At the DFT-r2SCAN level, CaIrO₃ (calcium iridate) in R3̄ shows an enthalpy of formation of -1.79 eV per atom.

According to DFT-r2SCAN, Na₃K₃Zn₂NiO₆ in P31m has an enthalpy of formation of -1.05 eV per atom.

At the HSE06+D3 level, Ba₂YGaTe₅ in Cmc2₁ shows an enthalpy of formation of -1.55 eV per atom.

At the DFT-r2SCAN level, Nb₂Pd₃Cu in P4/mmm shows an enthalpy of formation of -0.26 eV per atom.

At the DFT-r2SCAN level, K₄SnSb₂F₁₄ in P1̄ shows an enthalpy of formation of -2.85 eV per atom.

According to DFT-r2SCAN, Cd₄Sn₃ in R3̄m has an enthalpy of formation of 0.13 eV per atom.

At the HSEsol level, C15 LaRh₂ in Fd3̄m shows an enthalpy of formation of -0.82 eV per atom.

At the r2SCAN+U level, Ca15NiIr4O24 in P2 shows an enthalpy of formation of -2.57 eV per atom.

According to HSEsol, Sr₃AgHBrF₃ in Imm2 has an enthalpy of formation of -2.50 eV per atom.

According to DFT-r2SCAN, La₂ScNiPt₂C₄ in Pm has an enthalpy of formation of -0.47 eV per atom.

At the DFT-r2SCAN level, LaB₂O₄F in Pbca shows an enthalpy of formation of -3.22 eV per atom.

According to r2SCAN+rVV10, CaLaBiO in P4/nmm has an enthalpy of formation of -2.20 eV per atom.

According to rVV10, NbMo₃Se₂Te₆ in P3m1 has an enthalpy of formation of -0.32 eV per atom.

According to DFT-r2SCAN, YAg(CO3)2 in C2/c has an enthalpy of formation of -1.95 eV per atom.

At the MACE-MPA-0 (machine-learned potential) level, VGe₂ (vanadium digermanide) in Fddd shows an enthalpy of formation of -0.17 eV per atom.

At the r2SCAN+D3(BJ) level, Be₂HgZnTe₄ in P3m1 shows an enthalpy of formation of -0.34 eV per atom.

At the DFT-r2SCAN level, Lu₃O₄ in P1̄ shows an enthalpy of formation of -3.62 eV per atom.

At the DFT-HSE06 level, YGeNO₂ in Imma (remark: doubtful: it includes the strain energy of another functional's geometry) shows an enthalpy of formation of -1.91 eV per atom.

According to DFT (LDA), BiSbNb₂O₈ in I4̄ (remark: doubtful: it includes the strain energy of another functional's geometry) has an enthalpy of formation of -2.41 eV per atom.

According to DFT-r2SCAN, RhPt₂Cu₅ in I4/mmm has an enthalpy of formation of -0.08 eV per atom.

At the r2SCAN+rVV10 level, CsRb₂CuO₂ in Pnnm shows an enthalpy of formation of -1.17 eV per atom.

At the DFT-r2SCAN level, TiPt₅Be₄ in P4/mmm shows an enthalpy of formation of -0.84 eV per atom.

According to DFT-r2SCAN, ordered Ta₀.₅Nb₀.₅Co in P2₁/m has an enthalpy of formation of -0.11 eV per atom.

At the rSCAN level, Hf₂TiRh in P4/mmm shows an enthalpy of formation of -0.46 eV per atom.